Computed values

When RuN2 (space group Pnnm) is calculated with DFT (r2SCAN), the magnitude of C_Q(N) is 1.94 MHz and the highest-frequency N NQR line is 1.89 MHz.
We ran r2SCAN+rVV10 on the Sr-Ca-Ni-Ga compound SrCaNiGa (space group #160) and found that its magnitude of C_Q(Ca) is 0.222 MHz, its highest-frequency Ca NQR line is 0.048 MHz, its Ni-site V_zz is 2.72 ×10²¹ V/m², its quadrupole asymmetry parameter for nickel is 0.00, its magnitude of C_Q(Ni) is 10.7 MHz and its highest-frequency Ni NQR line is 5.33 MHz.
When the scandium magnesium indium carbide Sc2MgInC (space group #123) is calculated with DFT (r2SCAN), the magnitude of C_Q(Mg) is 15.1 MHz, the highest-frequency Mg NQR line is 4.54 MHz, the In-site V_zz is -8.83 ×10²¹ V/m², the quadrupole asymmetry parameter for indium is 0.00, the magnitude of C_Q(In) is 165 MHz and the highest-frequency In NQR line is 27.5 MHz.
When the hafnium niobium silicide HfNb2Si2 (space group #127) is calculated with DFT (r2SCAN), the magnitude of C_Q(Nb) is 14.4 MHz, the highest-frequency Nb NQR line is 2.24 MHz, the Si-site V_zz is -1.37 ×10²¹ V/m² and the quadrupole asymmetry parameter for silicon is 0.82.